{"formula": "TiVBr4F2", "sg": "P2/c", "xc": "r2SCAN+U+rVV10", "remark": "the magnetic order is undecided", "maximum local magnetic moment [μB]": 1.55, "saturation magnetisation μ_0M_s [T]": 0.19, "FM stabilisation energy against the most favourable competing order [meV per magnetic atom]": 0.2}
{"formula": "wurtzite aluminum nitride", "xc": "revTPSS", "lowest zone-centre optic mode frequency (negative when imaginary) [cm⁻¹]": 234.6}
{"formula": "nickel manganese nitride (NiMnN2)", "sg": "R-3m", "xc": "DFT-r2SCAN", "maximum local magnetic moment [μB]": 2.80, "saturation magnetisation μ_0M_s [T]": 0.00, "spin polarization ratio at the Fermi energy (absolute value) [%]": 0.0, "FM stabilisation energy against the most favourable competing order [meV per magnetic atom]": -52.9}
{"formula": "BAlP2", "sg": "R3m", "xc": "DFT-PBEsol", "electron band mass [mₑ]": 0.32}
{"formula": "titanium molybdenum carbide (TiMoC)", "sg": "P3m1", "xc": "DFT-PBEsol", "ρλ perpendicular to the c-axis [10⁻¹⁶ Ω m²]": 18.94, "(ρλ)_c [10⁻¹⁶ Ω m²]": 17.63}
{"formula": "lutetium cobalt silicide (Lu2Co3Si)", "sg": "P63/mmc", "xc": "DFT-r2SCAN", "mass density [g/cm³]": 10.31, "signed distance to the hull of all other phases (positive above) [meV atom⁻¹]": 28, "cohesive energy [eV atom⁻¹]": 5.01, "DOS(EF) [per eV per atom]": 0.65}
{"formula": "NaCo(CO3)2", "sg": "R-3", "xc": "DFT-HSE06", "calculated direct band gap [eV]": 4.30}
{"formula": "Sc3Mn3Sn2", "sg": "P-6m2", "xc": "DFT-PBE", "magnetic moment [μB per atom]": 1.02}
{"formula": "bismuth telluride", "sg": "C2/m", "case": "temperature: 300", "xc": "Boltzmann equation in PET-OMAD (on a structure that the potential relaxed and DFT didn't)", "phonon mean-free-path at a normalised accumulated thermal conductivity of 0.5 at 300 K (Peierls–Boltzmann equation, ML interatomic potential) [nm]": 15.2}
{"formula": "HfZrO2Se2", "sg": "P4mm", "xc": "r2SCAN with independent particles and HSE06's gap, at 589 nm", "refractive-index anisotropy Δn at 589 nm (when below the direct energy gap)": 0.496, "n at 589 nm (for ħω < direct Eg)": 2.95}
{"formula": "LaMn7O12", "sg": "C2/m", "xc": "r2SCAN+U", "mass density [g/cm³]": 5.66, "signed distance to the hull of all other phases (positive above) [meV atom⁻¹]": 6, "DOS(EF) [per eV per atom]": 0.14}
{"formula": "1T-tin disulfide", "case": "-0.5% biaxial strain in the (0001) plane", "xc": "PET-MAD-S 1.6+D3(BJ) (machine-learned potential)", "average volume per atom [Å^3/atom]": 22.7}